Formula	Space group	Functional	Result
trigonal Pd$_{2}$In$_{3}$	P$\bar{3}$m1, No. 164	PBEsol	unit-cell volume 97.59 Å³; number of atoms in the cell 5
rhombohedral MgWSiN$_{4}$	R3, No. 146	r²SCAN	unit cell volume (hexagonal axes, Z = 18) 1678 Å³; volume per atom 13.32 Å³
monoclinic Na$_{7}$Co$_{2}$O$_{6}$	C2/c, No. 15	HSE06+D3	unit cell volume (60 atoms) 807.0 Å³
rhombohedral La$_{3}$Ti$_{4}$O$_{12}$	R$\bar{3}$c, No. 167	r²SCAN	conventional cell volume (hexagonal axes) 1419 Å³; number of formula units Z 6; volume per atom 12.45 Å³
cubic TiMoCo$_{4}$	F$\bar{4}$3m, No. 216	PBEsol	cell volume V 278.9 Å³; number of atoms in the cell 24; volume per atom 11.62 Å³
Mg2B2O5	P21/c	r²SCAN	cell volume 342.4 Å³; number of atoms in the cell 36
monoclinic Mo$_{2}$S$_{3}$	P2$_{1}$/m, No. 11	PBE0	conventional cell volume 163.1 Å³; number of atoms in the cell 10; volume per atom 16.31 Å³
B1 CaSe	-	optB88-vdW	cell volume V (Z = 4) 209.0 Å³
double perovskite Cs$_{2}$NaLuCl$_{6}$	-	r2SCAN+rVV10	unit cell volume (40 atoms) 1174 Å³; volume per atom 29.36 Å³
KSn2AsBr2	P-6m2, #187	PBEsol	cell volume 180.6 Å³; number of atoms in the cell 6
Nb5Ni2Os11	Cmmm	r²SCAN	unit cell volume (36 atoms) 527.0 Å³; volume per atom 14.64 Å³
Nb3Zn	Pm-3m	PET-OMat-S (machine-learned potential)	unit cell volume 69.32 Å³; number of formula units Z 1
hexagonal GaNbC$_{2}$	P6$_{3}$mc, No. 186	r2SCAN+rVV10	volume of the conventional unit cell (Z = 2) 107.4 Å³
rhombohedral InGaSeTe	R3m, No. 160	PET-OMAD-S+D3(BJ) (machine-learned potential)	unit-cell volume (hexagonal axes) 662.1 Å³; number of formula units Z 6
hexagonal Cu$_{3}$Si	P$\bar{6}$m2, No. 187	MACE-MPA-0 (machine-learned potential)	unit cell volume (Z = 1) 49.02 Å³; volume per atom 12.25 Å³
CuGaGeTe4	I-4	r²SCAN	cell volume 414.8 Å³; number of formula units Z 2
trigonal ScMgNi$_{5}$	P$\bar{3}$m1, No. 164	r²SCAN	unit cell volume (Z = 6) 539.7 Å³; volume per atom 12.85 Å³
Cs2Mn7As4Te2	Fmm2	r2SCAN+rVV10	unit cell volume (60 atoms) 1545 Å³
Ta4CN3	Pm	LDA	cell volume (Z = 1) 91.63 Å³
trigonal CdBeSeTe	P3m1, No. 156	PBEsol	unit-cell volume 99.88 Å³; number of atoms in the cell 4
Ta2WCN2	P3m1, #156	PET-MAD-S 1.6 (machine-learned potential)	cell volume 64.49 Å³; number of formula units Z 1; volume per atom 10.75 Å³
tetragonal Ge$_{2}$CO$_{2}$	I$\bar{4}$m2, No. 119	PET-MAD-S 1.6+D3(BJ) (machine-learned potential)	unit cell volume (Z = 2) 118.0 Å³
3R-GaSe	-	PET-MAD-S 1.6+D3(BJ) (machine-learned potential)	unit cell volume (hexagonal axes) 292.7 Å³; number of formula units Z 6; volume per atom 24.39 Å³
cubic KTcO$_{3}$	Pm$\bar{3}$m, No. 221	PBEsol	unit-cell volume 57.65 Å³; number of formula units Z 1